crystal	symmetry	method	calculated band gap [eV]
F₁₂K₂OZr₃	R3̄m, no. 166	HSE06	7.66